Within r2SCAN, MgMoRh2 (space group P4/mmm) is found to have a bulk modulus B of 178 GPa. ScSbS2 (space group C2/c) was studied in HSEsol, where its volume equals 23.0 Å3/atom. Within r2SCAN, YbCo6Ge6 (space group P6/mmm) is found to have a volume of 13.4 Å3/atom. Within r2SCAN, Mg7Zn2In2 (space group C2/m) is found to have a mean net atomic charge of Mg from Bader analysis of 1.24 e, a mean net atomic charge of Zn from Bader analysis of -2.85 e and a mean net atomic charge of In from Bader analysis of -1.51 e. Within r2SCAN+SOC, electron carriers in YAgO2 (space group P63/mmc) is found to have a maximum power factor per unit relaxation time (PF/τ) at 300 K of 3.7 ×10¹⁰ W/(m K² s) and a maximum power factor per unit relaxation time (PF/τ) at 600 K of 9.7 ×10¹⁰ W/(m K² s). Within r2SCAN, BaPd2In4 (space group Pnma) is found to have a DOS at E_F of 0.36 per eV per atom. Ac4Ni3FeO12 (space group P-1) was studied in r2SCAN+U, where its volume equals 12.1 Å3/atom. Zr2Cu2In (space group Cmmm) was studied in r2SCAN, where its Zr 4d contribution to N(E_F) in states per eV per Zr atom equals 0.86, its Cu 3d contribution to N(E_F) in states per eV per Cu atom equals 0.097, its In 5s contribution to N(E_F) in states per eV per In atom equals 0.040 and its In 5p contribution to N(E_F) in states per eV per In atom equals 0.34. Within r2SCAN+rVV10, SrPo (space group Fm-3m) is found to have an enthalpy of formation of -1.76 eV atom⁻¹. La3CuSnS7 (space group P63) was studied in r2SCAN, where its La phonon band center equals 105 cm^-1, its Cu phonon band center equals 137 cm^-1, its Sn phonon band center equals 149 cm^-1 and its S phonon band center equals 230 cm^-1. Ca2ZrTaN4 (space group P2/m) was studied in r2SCAN, where its σ_abs/V for a small spherical nanoparticle in water at λ = 400–700 nm equals 4.1 μm²/μm³ and its σ_abs/V for a small spherical nanoparticle in water at λ = 700–1350 nm equals 26 μm²/μm³. BaMnGe2Cl8 (space group P-1) was studied in r2SCAN+U+rVV10 shifted to the HSE06 gap, where its lowest photon energy with direct absorption coefficient α_dir ≥ 1 μm⁻¹ equals 4.10 eV, its calculated blueshift of the absorption onset from the bandgap equals 0.26 eV, its lowest photon energy with direct absorption coefficient α_dir ≥ 10 μm⁻¹ equals 4.43 eV, its absorption coefficient at 589 nm from direct transitions equals 0.00 per μm and its ideal solar cell efficiency η (thickness L = 0.5 μm, direct absorption) equals 0.0 %. Within HSE06, a F-on-S substitution (F(S)) in Y2OS2 (space group P21/c) (reduced coordinates (0.18, 0.63, 0.58), position 4e) is found to have a donor level (0/+) above E_v of 3.48 eV and a donor level (0/+) below E_c of 0.10 eV. Within HSE06+SOC, electron carriers in Cs2Ni3Se4 (space group Fmmm) is found to have a thermopower at 600 K for a doping level of 1e+18 cm⁻³ of -715 μV K⁻¹, a thermopower at 600 K for a doping level of 1e+19 cm⁻³ of -517 μV K⁻¹, a thermopower at 600 K for a doping level of 1e+20 cm⁻³ of -321 μV K⁻¹ and a thermopower at 600 K for a doping level of 1e+21 cm⁻³ of -136 μV K⁻¹. Cs2PaNpSe6 (space group Fm-3m) was studied in r2SCAN+rVV10, where its volume equals 33.3 Å3/atom. Within PBEsol, neutral N on the Cl site (N(Cl)) in H6CoN2Cl2 (space group Imma) (44-atom simulation cell) is found to have a total spin moment per cell of 4.001 μB and a highest spin moment of any atom of 0.959 μB. Li2CuNiF6 (space group P21/c) was studied in HSE06, where its max abs(m) in Ni atomic spheres equals 1.75 μB and its max abs(m) in Cu atomic spheres equals 0.82 μB. Cu12Zn3Si (space group P4/mmm) was studied in r2SCAN, where its EFG tensor eigenvalue V_zz for Si equals 0.08 ×10²¹ V/m² and its Si-site field-gradient asymmetry parameter equals 0.00. Within r2SCAN+rVV10, Cs3ReCl8 (space group P63mc) is found to have a nearest-neighbour Re–Cl distance of 2.33 Å and a nearest-neighbour Cs–Cl distance of 3.19 Å. Within r2SCAN, Ta4In (space group C2/m) (remark: metallic, and in good metals electrons carry most of the heat) is found to have a ratio of bulk to shear moduli (K/G) of 2.91, a compressional wave velocity of 4.15 km/s, a transverse acoustic velocity of 2.02 km/s, an average sound velocity of 2.27 km/s, a T_D of 254 K and a theoretical minimum κ_L of 0.65 W m-1 K-1. C10H8Br2F2N2Pd (space group P-1) (at 0.5 GPa) was studied in rVV10, where its d_max from F to its first coordination shell equals 2.240 Å and its (V − V_0)/V_0 equals -3.485 %. Within r2SCAN, Nb7As4 (space group C2/m) is found to have a volume of 17.1 Å3/atom. La2NiPt4Ga3 (space group P-4m2) was studied in r2SCAN, where its 5d-projected electron count per La site in the occupied bands equals 2.1, its occupied La 5d band center relative to the Fermi level equals -2.91 eV, its 4f-projected electron count per La site in the occupied bands equals 0.2, its occupied La 4f band center relative to the Fermi level equals -2.16 eV, its 3d-projected electron count per Ni site in the occupied bands equals 8.9 and its occupied Ni 3d band center relative to the Fermi level equals -1.24 eV. RhPdPt (space group P3m1) was studied in r2SCAN, where its enthalpy of formation equals 0.01 eV atom⁻¹. Cu2HgIn2S5(100) (space group Cm) (CuS-terminated, with InS beneath) was studied in r2SCAN, where its E_vac − E_F equals 5.69 eV. Within LDA, ordered Cs0.75Rb0.25Br (space group Cmmm) is found to have a calculated E_g^dir of 3.893 eV. Within rVV10, LiI (space group P-3m1) (under uniaxial strain of -1% in the [1-100] direction) is found to have a frequency of the lowest Γ-point optical mode (negative values denote imaginary frequencies) of 45.19 cm^-1. Within HSE06, a Cd-on-Mg substitution (Cd(Mg)) (12-fold site) in Mg2ScCu (space group C2/m) (sublattice concentration 1/16) is found to have a substitution energy of -0.40 eV. Ta2NbPd8 (space group C2/m) was studied in r2SCAN, where its ε″ (interband, 3 eV) equals 23 and its ε″ (interband, 5 eV) equals 10. SrPd5 (space group P6/mmm) was studied in PET-OMAD-S (machine-learned potential), where its G_VRH equals 54.35 GPa, its Young's modulus (Voigt–Reuss–Hill average) equals 142.5 GPa, its elastic constant C11 equals 179.1 GPa, its elastic constant C12 equals 82.88 GPa, its elastic constant C13 equals 95.65 GPa and its elastic constant C33 equals 239.8 GPa. RaAuF6 (space group P-1) was studied in r2SCAN, where its energy above the ground-state hull equals 0.0 meV per atom, its E_coh equals 3.56 eV atom⁻¹, its calculated density equals 7.20 g/cm3 and its SOC-corrected formation energy equals -2.316 eV atom⁻¹. NbS2F2 (space group P-1) was studied in r2SCAN+rVV10 shifted to the HSE06 gap, where its calculated blueshift of the absorption onset from the bandgap equals 0.09 eV, its lowest photon energy with direct absorption coefficient α_dir ≥ 10 μm⁻¹ equals 3.93 eV, its absorption coefficient at 589 nm from direct transitions equals 0.00 per μm and its ideal solar cell efficiency η (thickness L = 0.5 μm, direct absorption) equals 7.9 %.